{"compound": "α-AlF3", "space_group": "R-3c", "method": "diffusion Monte Carlo on cohesion (with LDA's fixed nodes)", "cohesive energy by diffusion Monte Carlo [eV per atom]": 5.47, "expt.": "cohesive energy 5.35 eV per atom (heats of formation)"}